Simulation summary

According to r²SCAN, PtSr in Cmcm has a Vzz(Sr) of -2.51 ×10²¹ V/m², an asymmetry parameter of the electric field gradient at Sr of 0.69, a Sr NQCC (absolute value) of 18.5 MHz and a highest NQR transition frequency for Sr of 2.97 MHz. According to HSE06 + SOC, silver antimony ditelluride in R-3m has an undoped Seebeck coefficient α at 300 K (scattering rate ∝ DOS) of -34 μV K⁻¹, an undoped Seebeck coefficient α at 600 K (scattering rate ∝ DOS) of -45 μV K⁻¹ and an undoped Seebeck coefficient α at 900 K (scattering rate ∝ DOS) of -44 μV K⁻¹. At the r²SCAN+rVV10 level, P42/mnm MgF2(100) on R-3m RbErS2(10-14) shows an interfacial work of separation of 0.658 J/m2, a smallest cross-interface atomic separation of 2.27 Å and an interfacial dipole shift of 1.57 eV. At the r²SCAN level, a (10-10)-oriented Fe7C3 surface in P63mc (Fe-terminated, with 2 Fe beneath) shows an isotropic surface stress f (tensile positive) of 2.6 N/m. At the r²SCAN+rVV10 level, InBa2SbTe5 in Pnma shows a shear modulus of 17.0 GPa, a modulus of elasticity of 43.5 GPa, a Poisson's ratio σ of 0.28, a theoretical density of 5.86 g/cc, a bulk modulus of 32.5 GPa and a universal anisotropy of 0.89. When InBa2SbTe5 (orthorhombic) is measured, the density is 6 g/cm³ (153 K, calculated from X-ray cell). According to r²SCAN, Zn5Se4S in P3m1 has a Kurtz–Perry effective second-harmonic generation coefficient dKP of 10.2 pm/V, a largest nonlinear optical coefficient d with fundamental and second harmonic polarised in the same direction of 21.6 pm/V and a Miller coefficient of 0.076 pm/V. At the r²SCAN+rVV10 level, PuMgK2Se4 in P2/m shows a Vzz(Mg) of 0.166 ×10²¹ V/m², an asymmetry parameter of the electric field gradient at Mg of 0.81, a Mg NQCC (absolute value) of 0.798 MHz and a highest NQR transition frequency for Mg of 0.218 MHz. According to r²SCAN, Ga4BAs5 in I-4m2 (ε_[100] = +2%, uniaxial) has a strain energy Es of 3.424 meV per atom and an axial stress under uniaxial loading (tensile positive) of 2.597 GPa. At the r²SCAN level, ScKS2 in R-3m (T = 300 K) shows a phonon thermal conductivity along the a axis of 7.1 W/m-K, a κL along b of 7.1 W/m-K and a lattice part of the thermal conductivity along c of 4.2 W/m-K. At the r²SCAN level, HfSrBaO4 in I4mm shows a mean atomic volume of 16 Å³/atom. According to r²SCAN, Ti10ZrHf in P-6m2 has a theoretical density of 5.67 g/cc, an E_compound − E_competing phases of 57 meV per atom, a crystal binding energy relative to isolated atoms of 4.86 eV/atom and a DOS at EF of 0.77 per eV per atom. At the r²SCAN level, the V(Si)⁰ defect in zinc-blende GeSi (in the silicon-rich limit) shows a formation energy before geometry optimization of 3.31 eV and a variation of the total magnetic moment of 0.0 Bohr magnetons.